## potassium pentafluoroantimonate(III) (space group Cmcm, orthorhombic), holes
r²SCAN+SOC results
remark: The holes are so heavy that they may hop rather than move in bands, which the calculation assumes
S (300 K, doping 1e+18 cm⁻³): 762 uV/K
S (300 K, doping 1e+19 cm⁻³): 563 uV/K
S (300 K, doping 1e+20 cm⁻³): 365 uV/K
S (300 K, doping 1e+21 cm⁻³): 165 uV/K

## IrCo3 (space group Pm-3m, cubic)
DFT-PBEsol results
average Fermi velocity: 2.800 10⁵ m/s
maximum atom-resolved spin moment: 1.702 Bohr magnetons

## ordered Sn0.625Si0.375 (space group Cm, monoclinic)
DFT-HSE06 results
average volume per atom: 29.0 Å3/atom

## CoAuSe2 (space group P63/mmc)
DFT-r2SCAN results
DOS(EF): 0.060 per eV per atom

## CaPd2Si2 (space group P4/nmm)
DFT-r2SCAN results
R at λ = 450 nm: 51 %
R at λ = 550 nm: 67 %
R at λ = 633 nm: 72 %
R at λ = 650 nm: 72 %

## AgZn2AlSe4 (space group I-42m, tetragonal), H_i defect, growth conditions most conducive to defect formation
r²SCAN with HSE06 band edges results
formation energy at the VBM for charge state +1: 0.57 eV
formation energy at the VBM for charge state 0: 2.51 eV
formation energy at the VBM for charge state -1: 3.62 eV

## Na2AuSn3 (space group P63/mmc, hexagonal)
DFT-r2SCAN results
real relative permittivity (n² − k²) at 633 nm: 20
imaginary part of the dielectric function at 633 nm: 29

## 4H-silicon carbide, Ti_Si defect, site 2a: 0 0 0
DFT-HSE06 results
zero-phonon transition energy for hole capture by the q = -1 defect: 2.95 eV
dFC (hole capture, initial charge state -1): 0.45 eV
mean energy of the phonons coupled to hole capture by a centre of charge -1: 90 meV
lower limit of the Huang-Rhys parameter for hole capture at q = -1: 5.0
classical barrier height Eb for nonradiative h⁺ capture at q = -1: 3.46 eV
emission peak energy for radiative hole capture in charge state -1: 2.50 eV

## Sc3Co (space group Immm, orthorhombic)
DFT-r2SCAN results
real relative permittivity (n² − k²) at 633 nm: 2.1
imaginary part of the dielectric function at 633 nm: 18

## AgHg2InS4 (space group I-42m, tetragonal), (110) surface, outermost layer Hg2S2, subsurface AgInS2, from the bulk band edges
DFT-HSE06 results
surface EA: 5.46 eV

## Fe4Ni15Al (space group P4/mmm)
DFT-r2SCAN results
maximum on-site magnetic moment: 3.19 Bohr magnetons
magnetic polarization J: 1.20 T
absolute value of the spin polarization at EF: 48 %
energetic preference for ferromagnetism over the lowest-lying alternative ordering: 7 meV per magnetic atom

## CdHgZnSe3 (space group Pmm2, orthorhombic)
PET-OMat-S (machine-learned potential) results
average volume per atom: 27.9 Å3/atom